Computed values

formula; space group; method; remark; total magnetic moment per atom [Bohr magnetons per atom]
BiHf4S3; P-6m2; r²SCAN; -; 0.00
Ce3PtIn11; P4/mmm; r²SCAN; -; 0.00
Ba3V4Ag3; Cmmm; r²SCAN; -; 0.00
Ba2BiIr3O12; C2/m; r²SCAN; -; 0.00
Zr3Ti2Mn3; P63/mcm; r²SCAN; -; 0.55
FeNi4Ir2; C2/m; r²SCAN; -; 1.04
RaHf8C2N8; P2/m; r²SCAN; -; 0.00
C12H22CoO6; P-1; r2SCAN+rVV10; -; 0.07
InZrTaN4; Pnma; r²SCAN; -; 0.00
VSnSSe3; Cm; rVV10; doubtful: it relaxed to a cell whose proportions differ from the given one's by over 8%; 0.18
Mo4O11; Cc; r2SCAN+U; -; 0.03
SrSnC; P21/c; r²SCAN; -; 0.00
CdIn4Sb4Se; R3m; r2SCAN+rVV10; -; 0.00
Ba2Sr3Sb3; P63/mcm; r2SCAN+rVV10; -; 0.11
NaSr3Ta4O12; Im-3; r²SCAN; -; 0.00
RbAuSe; Cmcm; r2SCAN+rVV10; -; 0.00
Cd4Se3S; P-43m; r²SCAN; -; 0.00
Ba6AgTe2I3; C2/m; r2SCAN+rVV10; -; 0.00
FeS6F2; P-1; r2SCAN+rVV10; -; 0.00
Ta3Mn8Mg; P3m1; GAM; -; 0.59
Rh5Ni3; I-4m2; HSEsol; -; 0.98
CuHg2AlTe4; I-42m; HSE06; -; 0.00
3R-gallium selenide; -; r2SCAN+D4; -; 0.00
Sb3AsO6; P21; HSE06; -; 0.00